{"formula": "SrCaMgH6 (strontium calcium magnesium hydride)", "sg": "P3m1, no. 156", "xc": "HSE", "ρ [g/cc]": 2.592, "mean NN distance [Å]": 2.046, "lattice parameter a [Å]": 5.377, "c-axis lattice parameter [Å]": 4.043, "mean bond length between the Ca site and its 12 nearest neighbours [Å]": 2.580}
{"formula": "KLaO(CO3)", "sg": "P-6m2, no. 187", "xc": "GGA-PBEsol", "ρ [g/cc]": 3.89, "E_compound − E_competing phases [meV/atom]": 62}
{"formula": "Na2Th2Ir5Si5 (sodium thorium iridium silicide)", "sg": "P4/mmm, no. 123", "xc": "r2SCAN+rVV10", "ρ [g/cc]": 10.02, "E_compound − E_competing phases [meV/atom]": 10, "E_coh per atom [eV/atom]": 6.43, "total DOS at the Fermi energy [per eV per atom]": 0.47}
{"formula": "TmSc3O6", "sg": "Pnma", "xc": "r²SCAN", "ρ [g/cc]": 5.58, "E_compound − E_competing phases [meV/atom]": 84}